DFT results

crystal  space group  method  result
ReW3B2  Fmm2, #42  r2SCAN meta-GGA  density 17.43 g/cm³; energy above competing phases 18 meV/atom; cohesive energy 7.57 eV/atom; states at Fermi level 0.53 per eV per atom
Pt2CsSe2  R-3m, #166  HSEsol  volume 28.6 Å³ per atom